Task: estimate the r²SCAN result for Ga7N5P2 in I-4m2 (+2% uniaxial strain along [001]).
Answer: average DOS within approximately ±0.4 eV of the Fermi level 0.064 states/eV per atom, strain energy 2.223 meV/atom and uniaxial stress (tension positive) 2.765 GPa

Task: estimate the GGA-PBEsol result for Bi incorporated on the Ti sublattice (Bi_{Ti}) in L12 TiRh3 (doped with 25% bismuth).
Answer: average DOS within approximately ±0.4 eV of the Fermi level 0.801 states/eV per atom

Q: What does vdW-DF2 give for neutral antisite Zr on the Li sublattice (Zr_{Li}) (site 1 of 2) in Li2MnZrSe4 in P2/m (32-site supercell) (remark: not the ground state)?
A: The average DOS within approximately ±0.4 eV of the Fermi level is 0.224 states/eV per atom, the spin polarisation of the electronic states near the Fermi level is -23.38 %, the total spin moment ms of the cell is 18.8 μB and the maximum spin magnetic moment on a single atom is 4.312 μB.

Task: estimate the TM result for V10Fe in C2/m.
Answer: average DOS within approximately ±0.4 eV of the Fermi level 1.323 states/eV per atom

Q: What does PBEsol+SOC give for NiV2S4 in C2/m (constrained to the NiAl2S4 lattice)?
A: The average DOS within approximately ±0.4 eV of the Fermi level is 0.851 states/eV per atom, the maximum spin magnetic moment on a single atom is 0.104 μB and the largest magnitude of the atomic orbital moment μL is 0.007 μB.

Task: estimate the HSE result for HfZr2C in C2/c.
Answer: average DOS within approximately ±0.4 eV of the Fermi level 0.631 states/eV per atom, highest Γ-point phonon frequency of the simulation cell 594.6 cm^-1 and enthalpy of mixing ΔH_mix from the Immm end members Zr3C and Hf3C 7.953 meV/atom

Task: estimate the BEEF-vdW result for NiSiP2 in R3m.
Answer: average DOS within approximately ±0.4 eV of the Fermi level 0.401 states/eV per atom

Q: What does r²SCAN give for As incorporated on the O sublattice (As_{O}) in cadmium(II) oxide (CdO) in Fm-3m (doped with 6.25% arsenic)?
A: The average DOS within approximately ±0.4 eV of the Fermi level is 0.229 states/eV per atom.

Q: What does r²SCAN give for In incorporated on the Zn sublattice (In_{Zn}) in Sc4Co3Zn in P4/mmm (1 out of 4)?
A: The average DOS within approximately ±0.4 eV of the Fermi level is 0.501 states/eV per atom, the spin polarisation of the electronic states near the Fermi level is 16.27 % and the maximum spin magnetic moment on a single atom is 1.290 μB.

Task: estimate the r²SCAN result for ScNi4Al in Cmmm.
Answer: average DOS within approximately ±0.4 eV of the Fermi level 0.637 states/eV per atom

Q: What does r²SCAN give for MnCo2Al in P4/mmm?
A: The average DOS within approximately ±0.4 eV of the Fermi level is 0.651 states/eV per atom, the spin polarisation of the electronic states near the Fermi level is 36.02 % and the maximum spin magnetic moment on a single atom is 3.114 μB.

Q: What does r²SCAN give for WMnCoGa in I4/mmm?
A: The average DOS within approximately ±0.4 eV of the Fermi level is 0.724 states/eV per atom, the shear modulus (VRH average) is 97.64 GPa, the VRH-averaged elastic modulus E is 258.5 GPa, the highest Γ-point phonon frequency of the simulation cell is 292.2 cm^-1, the νH is 0.324 and the aggregate compressional wave velocity VP is 5.522 km s⁻¹.